Computed values

Compound, Space group, Theory, Result
tetragonal Ti3Ru4Si, P4/mmm, DFT-r2SCAN, r2SCAN resistivity of a square wire of width 8 nm at room temperature 57.3 μΩ-cm
monoclinic KCaMnCl6, C2/c, r2SCAN+U+rVV10, paramagnetic Curie–Weiss temperature 2.4 K
tetragonal CaRuPtSi2, I-4m2, DFT-r2SCAN, R(589 nm) 52.25 %; refractive index at 589 nm 2.826; extinction coefficient κ (λ = 589 nm) 3.006; refractive index at 193 nm 1.874; extinction coefficient κ (λ = 193 nm) 1.720
La3Pd12Ga, P4/mmm, DFT-r2SCAN, real permittivity ε′ at 633 nm 12; imaginary dielectric function ε_2(633 nm) 20